Calculations on SrZn6Ga2 (P4/mmm, no. 123) with r²SCAN yield a hull distance of 94 meV per atom, a crystal binding energy relative to isolated atoms of 2.01 eV per atom, a density of states at the Fermi energy of 0.26 per eV per atom, a bare electronic specific heat coefficient γ of 5.40 mJ/(mol K²) and a ρ_calc of 6.57 g/cm3. With r²SCAN, we obtain for Ti5Ta4Nb2 (P-1, no. 2) a hull distance of 58 meV per atom, a crystal binding energy relative to isolated atoms of 6.14 eV per atom, a density of states at the Fermi energy of 1.41 per eV per atom, a bare electronic specific heat coefficient γ of 36.5 mJ/(mol K²), a ρ_calc of 9.79 g/cm3 and a DFT+SOC formation energy of 0.050 eV per atom. With r²SCAN, we obtain for YNbAsO (P4/nmm, no. 129) a hull distance of 93 meV per atom, a crystal binding energy relative to isolated atoms of 6.18 eV per atom, a density of states at the Fermi energy of 0.40 per eV per atom, a bare electronic specific heat coefficient γ of 3.80 mJ/(mol K²) and a ρ_calc of 6.41 g/cm3. Calculations on YNiCu3 (Cmcm, no. 63) with r²SCAN yield a hull distance of 99 meV per atom, a crystal binding energy relative to isolated atoms of 4.24 eV per atom, a density of states at the Fermi energy of 0.56 per eV per atom, a bare electronic specific heat coefficient γ of 6.65 mJ/(mol K²) and a ρ_calc of 7.59 g/cm3. With r²SCAN, we obtain for CeNi2Al3 (P6/mmm, no. 191) a hull distance of 13 meV per atom, a crystal binding energy relative to isolated atoms of 4.62 eV per atom, a density of states at the Fermi energy of 0.66 per eV per atom, a bare electronic specific heat coefficient γ of 9.30 mJ/(mol K²) and a ρ_calc of 5.82 g/cm3. Calculations on Ba6Pt3Au (P2_1/m, no. 11) with r²SCAN yield a hull distance of 18 meV per atom, a crystal binding energy relative to isolated atoms of 4.02 eV per atom, a density of states at the Fermi energy of 0.61 per eV per atom, a bare electronic specific heat coefficient γ of 14.4 mJ/(mol K²), a ρ_calc of 7.09 g/cm3 and a DFT+SOC formation energy of -0.705 eV per atom. With r²SCAN, we obtain for Ta4ZnGe (P4/mcc, no. 124) a hull distance of 56 meV per atom, a crystal binding energy relative to isolated atoms of 6.41 eV per atom, a density of states at the Fermi energy of 0.53 per eV per atom, a bare electronic specific heat coefficient γ of 7.44 mJ/(mol K²), a ρ_calc of 14.38 g/cm3 and a DFT+SOC formation energy of -0.219 eV per atom. With r²SCAN, we obtain for TaPt14Cu (P4/mmm) a hull distance of 41 meV per atom, a crystal binding energy relative to isolated atoms of 5.96 eV per atom, a density of states at the Fermi energy of 1.13 per eV per atom, a bare electronic specific heat coefficient γ of 42.6 mJ/(mol K²), a ρ_calc of 20.35 g/cm3 and a DFT+SOC formation energy of -0.238 eV per atom. With r²SCAN, we obtain for SmAuAl (Pnma, no. 62) (remark: 4f levels left out) a hull distance of 0.0 meV per atom, a density of states at the Fermi energy of 0.58 per eV per atom, a bare electronic specific heat coefficient γ of 4.11 mJ/(mol K²), a ρ_calc of 9.61 g/cm3 and a DFT+SOC formation energy of -0.858 eV per atom. With r2SCAN+rVV10, we obtain for BaMgAs2 (Fmm2, no. 42) a hull distance of 43 meV per atom, a crystal binding energy relative to isolated atoms of 3.59 eV per atom, a density of states at the Fermi energy of 0.03 per eV per atom, a bare electronic specific heat coefficient γ of 0.32 mJ/(mol K²) and a ρ_calc of 4.79 g/cm3. With r²SCAN, we obtain for ZrPtAl5 (P4/mmm, no. 123) a hull distance of 51 meV per atom, a crystal binding energy relative to isolated atoms of 4.85 eV per atom, a density of states at the Fermi energy of 0.31 per eV per atom, a bare electronic specific heat coefficient γ of 5.04 mJ/(mol K²), a ρ_calc of 5.82 g/cm3 and a DFT+SOC formation energy of -0.660 eV per atom. Calculations on YRh2Sb2 (P4/nmm, no. 129) with r²SCAN yield a hull distance of 94 meV per atom, a crystal binding energy relative to isolated atoms of 4.81 eV per atom, a density of states at the Fermi energy of 0.49 per eV per atom, a bare electronic specific heat coefficient γ of 5.75 mJ/(mol K²), a ρ_calc of 8.58 g/cm3 and a DFT+SOC formation energy of -0.790 eV per atom.